{"formula": "Tl2Cr2AsS6", "sg": "C2/m", "xc": "r²SCAN", "⟨V_Bader⟩(Tl) [Å³]": 29.6, "⟨V_Bader⟩(Cr) [Å³]": 9.7, "⟨V_Bader⟩(As) [Å³]": 13.7, "⟨V_Bader⟩(S) [Å³]": 24.7}
{"formula": "C32H26O2", "sg": "P-1", "xc": "r2SCAN+rVV10", "⟨V_Bader⟩(C) [Å³]": 10.8, "⟨V_Bader⟩(H) [Å³]": 6.3, "⟨V_Bader⟩(O) [Å³]": 13.9}
{"formula": "K2BaHgBi2", "sg": "Pmc21", "xc": "r2SCAN+rVV10", "⟨V_Bader⟩(K) [Å³]": 24.8, "⟨V_Bader⟩(Ba) [Å³]": 30.3, "⟨V_Bader⟩(Hg) [Å³]": 33.9, "⟨V_Bader⟩(Bi) [Å³]": 53.7}
{"formula": "MnC6H2O4N2·2H2O", "sg": "P-1", "xc": "r2SCAN+rVV10", "⟨V_Bader⟩(Mn) [Å³]": 10.5, "⟨V_Bader⟩(C) [Å³]": 7.3, "⟨V_Bader⟩(O) [Å³]": 16.5, "⟨V_Bader⟩(N) [Å³]": 13.4, "⟨V_Bader⟩(H) [Å³]": 2.8}
{"formula": "La4IrAg3", "sg": "P4/mmm", "xc": "r²SCAN", "⟨V_Bader⟩(La) [Å³]": 23.5, "⟨V_Bader⟩(Ir) [Å³]": 28.8, "⟨V_Bader⟩(Ag) [Å³]": 29.6}
{"formula": "TiTa2Nb5", "sg": "I4/mmm", "xc": "r²SCAN", "⟨V_Bader⟩(Ti) [Å³]": 12.1, "⟨V_Bader⟩(Ta) [Å³]": 19.1, "⟨V_Bader⟩(Nb) [Å³]": 18.7}
{"formula": "CaSn2S3", "sg": "P2_1/m", "xc": "r²SCAN", "⟨V_Bader⟩(Ca) [Å³]": 14.0, "⟨V_Bader⟩(Sn) [Å³]": 23.9, "⟨V_Bader⟩(S) [Å³]": 29.6}
{"formula": "Co2Ni7", "sg": "P-31m", "xc": "r²SCAN", "⟨V_Bader⟩(Co) [Å³]": 10.3, "⟨V_Bader⟩(Ni) [Å³]": 10.6}
{"formula": "RbLiMn2Cl6", "sg": "C2/c", "xc": "r2SCAN+U+rVV10", "⟨V_Bader⟩(Rb) [Å³]": 26.5, "⟨V_Bader⟩(Li) [Å³]": 3.6, "⟨V_Bader⟩(Mn) [Å³]": 14.5, "⟨V_Bader⟩(Cl) [Å³]": 35.6}
{"formula": "TiCu2Zn3", "sg": "P6_3/mmc", "xc": "r²SCAN", "⟨V_Bader⟩(Ti) [Å³]": 10.7, "⟨V_Bader⟩(Cu) [Å³]": 14.5, "⟨V_Bader⟩(Zn) [Å³]": 14.1}
{"formula": "BaCuPuSe3", "sg": "Cmcm", "xc": "r2SCAN+rVV10", "⟨V_Bader⟩(Ba) [Å³]": 26.8, "⟨V_Bader⟩(Cu) [Å³]": 14.8, "⟨V_Bader⟩(Pu) [Å³]": 20.8, "⟨V_Bader⟩(Se) [Å³]": 31.8}
{"formula": "Cs2OsCl6 (caesium hexachloroosmate)", "sg": "Fm-3m", "xc": "r2SCAN+rVV10", "⟨V_Bader⟩(Cs) [Å³]": 34.6, "⟨V_Bader⟩(Os) [Å³]": 13.7, "⟨V_Bader⟩(Cl) [Å³]": 29.1}
{"formula": "Si5O(PO4)6", "sg": "R-3", "xc": "r²SCAN", "⟨V_Bader⟩(Si) [Å³]": 2.5, "⟨V_Bader⟩(P) [Å³]": 2.6, "⟨V_Bader⟩(O) [Å³]": 14.9}
{"formula": "Ce2Tc2Si2C", "sg": "C2/m", "xc": "r²SCAN", "⟨V_Bader⟩(Ce) [Å³]": 20.4, "⟨V_Bader⟩(Tc) [Å³]": 18.6, "⟨V_Bader⟩(Si) [Å³]": 19.1, "⟨V_Bader⟩(C) [Å³]": 12.6}
{"formula": "DyOs2Si2", "sg": "I4/mmm", "xc": "r²SCAN", "⟨V_Bader⟩(Dy) [Å³]": 15.5, "⟨V_Bader⟩(Os) [Å³]": 21.6, "⟨V_Bader⟩(Si) [Å³]": 12.1}
{"formula": "YbAl2Ge2", "sg": "P-3m1", "xc": "r²SCAN", "⟨V_Bader⟩(Yb) [Å³]": 16.8, "⟨V_Bader⟩(Al) [Å³]": 9.0, "⟨V_Bader⟩(Ge) [Å³]": 34.6}
{"formula": "Pd4PtCu5", "sg": "P4/mmm", "xc": "r²SCAN", "⟨V_Bader⟩(Pd) [Å³]": 15.5, "⟨V_Bader⟩(Pt) [Å³]": 17.2, "⟨V_Bader⟩(Cu) [Å³]": 10.6}
{"formula": "Sr5Ca3Mn3Ti5O24", "sg": "P1", "xc": "r2SCAN+U", "⟨V_Bader⟩(Sr) [Å³]": 14.9, "⟨V_Bader⟩(Ca) [Å³]": 11.6, "⟨V_Bader⟩(Mn) [Å³]": 6.6, "⟨V_Bader⟩(Ti) [Å³]": 6.6, "⟨V_Bader⟩(O) [Å³]": 12.1}
{"formula": "RaCd2Sb2", "sg": "P-3m1", "xc": "r2SCAN+rVV10", "⟨V_Bader⟩(Ra) [Å³]": 33.4, "⟨V_Bader⟩(Cd) [Å³]": 25.4, "⟨V_Bader⟩(Sb) [Å³]": 41.5}
{"formula": "Y3GeTe2", "sg": "C2/c", "xc": "r2SCAN+rVV10", "⟨V_Bader⟩(Y) [Å³]": 16.8, "⟨V_Bader⟩(Ge) [Å³]": 36.6, "⟨V_Bader⟩(Te) [Å³]": 40.0}
{"formula": "Cs2PaBr2Cl4", "sg": "C2/m", "xc": "r2SCAN+rVV10", "⟨V_Bader⟩(Cs) [Å³]": 37.8, "⟨V_Bader⟩(Pa) [Å³]": 19.8, "⟨V_Bader⟩(Br) [Å³]": 38.4, "⟨V_Bader⟩(Cl) [Å³]": 33.0}
{"formula": "Ca2MgPt4Si3", "sg": "P-4m2", "xc": "r²SCAN", "⟨V_Bader⟩(Ca) [Å³]": 13.1, "⟨V_Bader⟩(Mg) [Å³]": 5.6, "⟨V_Bader⟩(Pt) [Å³]": 26.6, "⟨V_Bader⟩(Si) [Å³]": 13.8}
{"formula": "AlPSe", "sg": "P2_1/m", "xc": "r2SCAN+rVV10", "⟨V_Bader⟩(Al) [Å³]": 6.2, "⟨V_Bader⟩(P) [Å³]": 30.7, "⟨V_Bader⟩(Se) [Å³]": 37.1}
{"formula": "ScAgSn", "sg": "P63mc", "xc": "r²SCAN", "⟨V_Bader⟩(Sc) [Å³]": 12.8, "⟨V_Bader⟩(Ag) [Å³]": 23.4, "⟨V_Bader⟩(Sn) [Å³]": 28.3}